Computed values

formula & space group & measured & theory & result \\
\hline
Sr2Cu2HfSe5 & C2/m & - & r2SCAN & energy above the convex hull 11 meV/atom; cohesive energy Ec 4.49 eV/atom; mass per unit volume 6.21 g/cm3; formation energy per atom including spin-orbit coupling -1.451 eV/atom \\
Ba2Ag2US5 & C2/m & - & r²SCAN+rVV10 & energy above the convex hull 0.0 meV/atom; cohesive energy Ec 4.85 eV/atom; mass per unit volume 5.87 g/cm3; formation energy per atom including spin-orbit coupling -1.631 eV/atom \\
C26H30N8O6S2 & P-1 & - & r²SCAN+rVV10 & energy above the convex hull 179 meV/atom; cohesive energy Ec 4.85 eV/atom; mass per unit volume 1.52 g/cm3 \\
CsRb2CuCl5 & I422 & - & r²SCAN+U+rVV10 & energy above the convex hull 10 meV/atom; mass per unit volume 3.30 g/cm3 \\
barium manganate(VI) & P2_12_12_1 & BaMnO4 (Pnma): density = 4.85 g/cm³ & r²SCAN+U & energy above the convex hull 69 meV/atom; mass per unit volume 4.65 g/cm3 \\
CsAg(NO3)2 & C2/m & - & r2SCAN & energy above the convex hull 0.0 meV/atom; cohesive energy Ec 3.71 eV/atom; mass per unit volume 3.86 g/cm3 \\
Mg2ZnO3 & Cc & - & r2SCAN & energy above the convex hull 94 meV/atom; cohesive energy Ec 4.67 eV/atom; mass per unit volume 3.79 g/cm3 \\
Li3ScRh2O6 & C2/m & - & r2SCAN & energy above the convex hull 1 meV/atom; cohesive energy Ec 5.09 eV/atom; mass per unit volume 5.35 g/cm3 \\
K2GeO2 & P-1 & - & r2SCAN & energy above the convex hull 51 meV/atom; cohesive energy Ec 3.84 eV/atom; mass per unit volume 3.06 g/cm3 \\
InRhF6 & R-3 & - & r2SCAN & energy above the convex hull 19 meV/atom; cohesive energy Ec 3.93 eV/atom; mass per unit volume 5.27 g/cm3 \\